Calculated properties

| compound | symmetry | theory | result | observed |
|---|---|---|---|---|
| LiBaCl3 | Pm-3m | r2SCAN | ΔE_hull 56 meV/atom; cohesive energy Ec 4.04 eV/atom; volumetric mass density 3.62 g/cm3 | - |
| CaAl2F8 | C2/c | r2SCAN | ΔE_hull 72 meV/atom; cohesive energy Ec 5.38 eV/atom; volumetric mass density 3.03 g/cm3 | - |
| niahite (NH4MnPO4·H2O) | - | r²SCAN+U+rVV10 | ΔE_hull 0.0 meV/atom; volumetric mass density 2.55 g/cm3 | density 2.49 g/cm³ (orthorhombic) |
| CsRb2Ga9 | I-4m2 | r2SCAN | ΔE_hull 4 meV/atom; cohesive energy Ec 2.53 eV/atom; volumetric mass density 5.13 g/cm3 | - |
| Sr2CoGa6 | C2/m | r2SCAN | ΔE_hull 147 meV/atom; cohesive energy Ec 3.15 eV/atom; volumetric mass density 5.66 g/cm3 | - |
| HfTi2Ni4Sb4 | I-42m | r2SCAN | ΔE_hull 6 meV/atom; cohesive energy Ec 4.68 eV/atom; volumetric mass density 8.00 g/cm3; formation energy with SOC -0.634 eV/atom | - |
| Sr11Ru4O24 | I41/a | r2SCAN | ΔE_hull 8 meV/atom; cohesive energy Ec 5.16 eV/atom; volumetric mass density 5.36 g/cm3 | - |
| Rb3BiSb2O6 | P-3m1 | r2SCAN | ΔE_hull 0.0 meV/atom; cohesive energy Ec 3.81 eV/atom; volumetric mass density 5.34 g/cm3; formation energy with SOC -1.537 eV/atom | - |
| Ag2ZnAuCl6 | P1 | r²SCAN+rVV10 | ΔE_hull 80 meV/atom; cohesive energy Ec 2.73 eV/atom; volumetric mass density 4.75 g/cm3; formation energy with SOC -0.753 eV/atom | - |
| FrNa2SbS4 | I-42m | r²SCAN+rVV10 | ΔE_hull 12 meV/atom; volumetric mass density 3.59 g/cm3; formation energy with SOC -0.976 eV/atom | - |
| Sr2HfO4 | Pbam | r2SCAN | ΔE_hull 47 meV/atom; cohesive energy Ec 6.46 eV/atom; volumetric mass density 6.68 g/cm3; formation energy with SOC -3.410 eV/atom | - |
| Li2InSbI6 | R-3 | r²SCAN+rVV10 | ΔE_hull 72 meV/atom; cohesive energy Ec 2.51 eV/atom; volumetric mass density 4.46 g/cm3; formation energy with SOC -0.753 eV/atom | - |